Simulation summary

Crystal & Symmetry & System & Functional & Adsorption energy of C by RPBE [eV] & Adsorption energy of O by RPBE [eV] & Adsorption energy of C less that of O by RPBE [eV] \\
\hline
Co1 Fe7 & Im-3m, #229 & (100) face, slab: large & RPBE & 0.80 & -0.73 & 1.535 \\